DFT results

Ba2Pd2In3 (space group C2/m)
functional: r2SCAN
mean net atomic charge of Ba from Bader analysis: 1.17 e
mean net atomic charge of Pd from Bader analysis: -0.94 e
mean net atomic charge of In from Bader analysis: -0.15 e

tetragonal InZnPt2 (space group I4/mmm)
functional: r2SCAN
mean net atomic charge of Pt from Bader analysis: -0.77 e
mean net atomic charge of Zn from Bader analysis: 0.61 e
mean net atomic charge of In from Bader analysis: 0.93 e

hexagonal Al3FeHf3Si2 (space group P-62m)
functional: r2SCAN
mean net atomic charge of Hf from Bader analysis: 1.39 e
mean net atomic charge of Fe from Bader analysis: -3.47 e
mean net atomic charge of Al from Bader analysis: 1.45 e
mean net atomic charge of Si from Bader analysis: -2.52 e

tetragonal Ga2Pt9Pd (space group P4/mmm)
functional: r2SCAN
mean net atomic charge of Pd from Bader analysis: 0.18 e
mean net atomic charge of Pt from Bader analysis: -0.25 e
mean net atomic charge of Ga from Bader analysis: 1.03 e

rhombohedral AuCa2P (space group R-3m)
functional: r2SCAN+rVV10
mean net atomic charge of Ca from Bader analysis: 1.44 e
mean net atomic charge of Au from Bader analysis: -0.97 e
mean net atomic charge of P from Bader analysis: -1.90 e

orthorhombic TaLiCs2Se4 (space group Fddd)
functional: r2SCAN+rVV10
mean net atomic charge of Cs from Bader analysis: 0.82 e
mean net atomic charge of Li from Bader analysis: 0.87 e
mean net atomic charge of Ta from Bader analysis: 1.80 e
mean net atomic charge of Se from Bader analysis: -1.08 e

Sc4Ti2Si3C3 (space group C2/c)
functional: r2SCAN
mean net atomic charge of Sc from Bader analysis: 1.65 e
mean net atomic charge of Ti from Bader analysis: 1.59 e
mean net atomic charge of Si from Bader analysis: -1.16 e
mean net atomic charge of C from Bader analysis: -2.10 e

cubic PtRhMg2 (space group Fm-3m)
functional: r2SCAN
mean net atomic charge of Mg from Bader analysis: 1.61 e
mean net atomic charge of Rh from Bader analysis: -1.27 e
mean net atomic charge of Pt from Bader analysis: -1.95 e